Simulation summary

Ce2N2H (P-3m1) | DFT-r2SCAN | energy above hull 15 meV/atom | cohesive energy 5.36 eV/atom | states at Fermi level 1.08 per eV per atom | unenhanced Sommerfeld coefficient 12.80 mJ/(mol K²) | density 6.63 g/cm³
ZnCo2Ga (Fm-3m, no. 225) | PBEsol+DMFT | electronic heat capacity coefficient γ 6.464 mJ/(mol K²)
Sc2Ni2Ge (Immm, no. 71) | PBEsol+DMFT | electronic heat capacity coefficient γ 9.290 mJ/(mol K²)
GaAl2N2P (P21) | PET-OMAD-S (machine-learned potential) | lowest optical phonon at the zone centre (negative if imaginary) 136.2 cm⁻¹ | mean linear thermal expansion coefficient at 300 K 4.623 10⁻⁶/K | mean Grüneisen parameter at 300 K 0.870 | heat capacity at constant pressure at 300 K 109.98 J/(mol K) | entropy at 298.15 K 95.94 J/(mol K)
CaNi (R-3m, no. 166) | r²SCAN+rVV10 | energy above hull 7 meV/atom | cohesive energy 3.65 eV/atom | states at Fermi level 0.67 per eV per atom | unenhanced Sommerfeld coefficient 3.16 mJ/(mol K²) | density 3.37 g/cm³
perovskite KNiF3 (Pm-3m) | r²SCAN+U | vibrational entropy (50 K) 8.0 J/(mol K) | vibrational entropy (100 K) 36.0 J/(mol K) | vibrational entropy (200 K) 91.5 J/(mol K) | vibrational entropy (298 K) 133.0 J/(mol K) | vibrational entropy (600 K) 214.0 J/(mol K) | vibrational entropy (1000 K) 276.5 J/(mol K)
SrAu4Zn6 (P-6m2, no. 187) | DFT-r2SCAN | energy above hull 18 meV/atom | cohesive energy 2.59 eV/atom | states at Fermi level 0.40 per eV per atom | unenhanced Sommerfeld coefficient 10.2 mJ/(mol K²) | density 10.55 g/cm³ | formation energy with spin-orbit coupling -0.391 eV/atom
Ca2RhSbO6 (P2_1/c, no. 14) | DFT-r2SCAN | vibrational entropy (50 K) 7 J/(mol K) | vibrational entropy (100 K) 38 J/(mol K) | vibrational entropy (200 K) 116 J/(mol K) | vibrational entropy (298 K) 186 J/(mol K) | vibrational entropy (600 K) 337 J/(mol K) | vibrational entropy (1000 K) 458 J/(mol K)
NiAuIn2 (Imm2, no. 44) | DFT-r2SCAN | energy above hull 88 meV/atom | cohesive energy 3.38 eV/atom | states at Fermi level 0.42 per eV per atom | unenhanced Sommerfeld coefficient 4.00 mJ/(mol K²) | density 10.8 g/cm³ | formation energy with spin-orbit coupling -0.169 eV/atom
Ni5SiSb (P4/mmm) | DFT-r2SCAN | energy above hull 57 meV/atom | cohesive energy 4.62 eV/atom | states at Fermi level 0.55 per eV per atom | unenhanced Sommerfeld coefficient 9.03 mJ/(mol K²) | density 8.37 g/cm³ | formation energy with spin-orbit coupling -0.264 eV/atom
SrCuGa2 (R-3m) | DFT-r2SCAN | energy above hull 67 meV/atom | cohesive energy 3.23 eV/atom | states at Fermi level 0.49 per eV per atom | unenhanced Sommerfeld coefficient 4.64 mJ/(mol K²) | density 5.52 g/cm³
elemental manganese (Mn) (P6_3/mmc, no. 194), (0001) surface, slab thickness = 15.9 Å | PBEsol+DMFT | electronic heat capacity coefficient γ 4.671 mJ/(mol K²)
Ag2PdF4 (I4/mmm, no. 139) | DFT-r2SCAN | vibrational entropy (50 K) 45.5 J/(mol K) | vibrational entropy (100 K) 103.6 J/(mol K) | vibrational entropy (200 K) 190.4 J/(mol K) | vibrational entropy (298 K) 249.9 J/(mol K) | vibrational entropy (600 K) 364.7 J/(mol K) | vibrational entropy (1000 K) 452.2 J/(mol K)
Cu2Al3 (P-3m1, no. 164) | PET-OMAD-S (machine-learned potential) | entropy at 298.15 K 140.25 J/(mol K)
IrGe13Si17P (Pm, no. 6) | DFT-r2SCAN | energy above hull 78 meV/atom | cohesive energy 4.38 eV/atom | states at Fermi level 0.08 per eV per atom | unenhanced Sommerfeld coefficient 6.1 mJ/(mol K²) | density 4.08 g/cm³ | formation energy with spin-orbit coupling 0.004 eV/atom
Pd14CuSn (Amm2, no. 38) | DFT-r2SCAN | energy above hull 32 meV/atom | cohesive energy 4.15 eV/atom | states at Fermi level 1.15 per eV per atom | unenhanced Sommerfeld coefficient 43.2 mJ/(mol K²) | density 11.54 g/cm³ | formation energy with spin-orbit coupling -0.120 eV/atom
MnCuZn2 (Fm-3m, no. 225) | DFT-r2SCAN | energy above hull 28 meV/atom | cohesive energy 2.61 eV/atom | states at Fermi level 0.34 per eV per atom | unenhanced Sommerfeld coefficient 3.16 mJ/(mol K²) | density 7.81 g/cm³
SnBi2Sb (R-3m, no. 166) | r²SCAN+rVV10 | energy above hull 82 meV/atom | cohesive energy 2.76 eV/atom | states at Fermi level 0.55 per eV per atom | unenhanced Sommerfeld coefficient 5.16 mJ/(mol K²) | density 8.76 g/cm³ | formation energy with spin-orbit coupling 0.093 eV/atom
TbPd2Ge2 (I4/mmm, no. 139) | DFT-r2SCAN | isochoric heat capacity (50 K) 51.5 J/(mol K) | isochoric heat capacity (100 K) 91.0 J/(mol K) | isochoric heat capacity (200 K) 114.0 J/(mol K) | isochoric heat capacity (298 K) 119.5 J/(mol K) | isochoric heat capacity (600 K) 123.5 J/(mol K) | isochoric heat capacity (1000 K) 124.0 J/(mol K)
Cr3Pd12Ag (P4/mmm, no. 123) | DFT-r2SCAN | energy above hull 4 meV/atom | cohesive energy 4.04 eV/atom | states at Fermi level 1.36 per eV per atom | unenhanced Sommerfeld coefficient 51.5 mJ/(mol K²) | density 10.72 g/cm³
glassy 50Sc2O3–50Y2O3 (mol%) | r²SCAN+rVV10 (remark: a learned potential made the glass) | vibrational entropy at 300 K 2.36 k_B per atom | zero-point energy 63.5 meV/atom
Ba4Te3Se (Cmmm, no. 65) | r²SCAN+rVV10 | vibrational entropy (50 K) 77.6 J/(mol K) | vibrational entropy (100 K) 183.2 J/(mol K) | vibrational entropy (200 K) 312.0 J/(mol K) | vibrational entropy (298 K) 389.6 J/(mol K) | vibrational entropy (600 K) 528.0 J/(mol K) | vibrational entropy (1000 K) 629.6 J/(mol K)
Ti6AgBi (Amm2, no. 38) | DFT-r2SCAN | energy above hull 56 meV/atom | cohesive energy 4.21 eV/atom | states at Fermi level 0.72 per eV per atom | unenhanced Sommerfeld coefficient 13.52 mJ/(mol K²) | density 6.91 g/cm³ | formation energy with spin-orbit coupling -0.039 eV/atom
Sc3Ru2RhSn3 (P-62m, no. 189) | DFT-r2SCAN | energy above hull 74 meV/atom | cohesive energy 5.10 eV/atom | states at Fermi level 0.80 per eV per atom | unenhanced Sommerfeld coefficient 17.01 mJ/(mol K²) | density 7.89 g/cm³ | formation energy with spin-orbit coupling -0.664 eV/atom